compound, space group, system, functional, remark, result
intermetallic YRh4CuSn2, "R-3m, rhombohedral", -, r2SCAN, -, average interband ε₂ between 800 and 2500 nm 27
ruthenium rhodium gallium germanide (RuRhGaGe), "F-43m, cubic", -, PBEsol, without LO-TO splitting, maximum zone-center phonon frequency (no LO-TO splitting) 207 cm^-1
CrGdSO6, "P-31c, trigonal", -, r²SCAN+U shifted to the HSE06 gap, -, index of refraction at 589 nm for light polarized perpendicular to the c-axis 2.03; index of refraction along c at a wavelength of 589 nm 1.95
(130) intermetallic Mg8In surface, "C2/m, monoclinic", -, r2SCAN, -, surface formation energy 0.62 J/m2
barium copper phosphide (BaCuP), "P63/mmc, hexagonal", -, r2SCAN, -, single-crystal elastic constant C11 125 GPa; single-crystal elastic constant C12 32.8 GPa; single-crystal elastic constant C13 35.8 GPa; single-crystal elastic constant C33 113 GPa; single-crystal elastic constant C44 35.9 GPa
CH4N2Se, Pnma, -, rVV10, -, electron effective mass 1.50 mₑ
Mg2O(SO4), C2/m, -, r2SCAN, -, formation enthalpy -2.29 eV/atom
titanium ruthenium boride (Ti2RuB2), "P4/mbm, tetragonal", "neutral ruthenium on the titanium site, 30-atom cell, from the pure elements", AM05, doubtful: it includes the strain energy of another functional's geometry, E_form 2.28 eV
AlNb4SiN2, "P-6m2, hexagonal", -, PBEsol, without LO-TO splitting, maximum zone-center phonon frequency (no LO-TO splitting) 601 cm^-1
strontium cerium iodide (SrCeI4), "C2/c, monoclinic", -, r²SCAN+U, -, per-axis rms displacement of Sr atoms from equilibrium at 298 K 0.142 Å; per-axis rms displacement of Ce atoms from equilibrium at 298 K 0.115 Å; per-axis rms displacement of I atoms from equilibrium at 298 K 0.137 Å
Hf2Ni5Cu2, C2/m, -, r2SCAN, -, principal component of the electric field gradient at the hafnium site 8.93 ×10²¹ V/m²; η_Q(Hf) 0.90; absolute value of the nuclear quadrupole coupling constant of hafnium 728 MHz; highest-frequency Hf NQR line 142 MHz; principal component of the electric field gradient at the copper site 4.07 ×10²¹ V/m²; η_Q(Cu) 0.83
titanium zinc indium nitride (Ti4ZnInN2), "P-6m2, hexagonal", -, PBEsol, -, bulk modulus 149 GPa
rhombohedral boron nitride, -, -, r²SCAN+rVV10 and r²SCAN, -, largest longitudinal component of the piezoelectric stress tensor in any direction 0.37 C/m²; largest longitudinal piezoelectric charge coefficient 3.4 pC/N; max. piezo charge constant d (shear mode) 3.2 pC/N; magnitude of the piezoelectric charge constant under hydrostatic pressure 3.3 pC/N; maximum g_33 over all directions 119 mV m/N; largest electromechanical coupling k_t² 1.5 %
Th2AsI2, P-3m1, -, r²SCAN+rVV10, -, bare conduction-electron plasma energy E_p 3.10 eV; lowest of the three principal unscreened plasma energies 0.39 eV; first (lowest) plasmon energy 15.97 eV; opaque-surface solar absorptance α_sol 59 %; light transmittance τ_v of a 10 nm layer 60 %; spectral extent of optical hyperbolicity 0.94 eV
Cu10Mn2Sb4S13, I-42m, -, HSE06, -, calculated E_gap 1.60 eV
Bi4As3Se, "Pm, monoclinic", -, r²SCAN+rVV10, -, real part of the dielectric constant at a wavelength of 633 nm -22; imaginary part of the dielectric function at 633 nm 52
lanthanum gold selenide (LaAuSe2), "C2/m, monoclinic", -3% biaxial strain in the (001) plane, PBEsol, -, lowest zone-centre optic mode frequency (negative when imaginary) 16.44 cm^-1
chromium iron selenide (CrFeSe2), "P-4m2, tetragonal", -, LDA+SOC, not the ground state, net magnetic moment μ 0.63 Bohr magnetons per atom
TiSi on CdZnTe2(110), -, -, r2SCAN, -, interface energy E_int 0.826 J/m2
barium gold lead telluride (BaAu2PbTe4), "I222, orthorhombic", -, r2SCAN, -, average volume per atom 35.8 Å³/atom
La2In3AgS8, Imm2, -, PET-OMAD-S (machine-learned potential), -, maximum zone-centre vibrational frequency of the computational cell 312.5 cm^-1; energy relative to the composition-weighted average of La5AgS8 and In5AgS8 in their F-43m forms 52.44 meV atom⁻¹
I-42d CuAlTe2(110) on F-43m ZnTe(110), -, -, r²SCAN+rVV10 with HSE06 band edges, -, valence band discontinuity ΔE_v (positive if higher in CuAlTe2) 0.166 eV; conduction band discontinuity ΔE_c (positive if higher in CuAlTe2) 0.243 eV
magnesium chromium carbide (Mg2Cr5C3), "P21/m, monoclinic", -, r2SCAN, -, formation enthalpy 0.06 eV/atom
Ba2NpO10P2, "C2/m, monoclinic", -, r²SCAN+U, -, average volume of barium atoms by Bader partitioning 24.9 Å3; average volume of neptunium atoms by Bader partitioning 14.6 Å3; average volume of phosphorus atoms by Bader partitioning 2.9 Å3; average volume of oxygen atoms by Bader partitioning 16.3 Å3
strontium gold germanide (SrAuGe3), "I4mm, tetragonal", -, r2SCAN, -, colour parameter L* 78; a* value 1; CIE b* -2; C* 2
SmAs2O4Br, "P4/mmm, tetragonal", -, HISS, -, maximum spin magnetic moment on a single atom 4.936 μ_B
rock-salt barium polonide, -, -, HSE06, -, calculated minimum direct energy gap 2.54 eV; calculated energy gap including spin-orbit interaction 1.26 eV
strontium metavanadate, "C2/c, monoclinic", -, r2SCAN, -, E_hull 22 meV atom⁻¹; E_coh 5.93 eV/atom; theoretical density 2.98 g/cc
CuMnP2O8, "P21/m, monoclinic", -, r2SCAN, -, E_hull 48 meV atom⁻¹; E_coh 5.01 eV/atom; theoretical density 3.99 g/cc
yttrium aluminum oxide (Y6Al3O), "Cmc21, orthorhombic", -, r2SCAN, -, E_hull 87 meV atom⁻¹; E_coh 4.69 eV/atom; theoretical density 4.09 g/cc
Ba2CeThS6, P21/c, -, r²SCAN+rVV10, -, E_hull 37 meV atom⁻¹; E_coh 5.67 eV/atom; theoretical density 4.82 g/cc; heat of formation with spin-orbit effects included -2.307 eV/atom
AlLiSi4O10 petalite, -, -, r2SCAN, -, electron Fröhlich coupling constant 1.85; polaron binding energy for electrons 188 meV; polaron effective mass m*_p (electron) 0.76 mₑ; dimensionless Fröhlich hole–phonon coupling constant 7.17; averaged LO-phonon energy E_LO 99 meV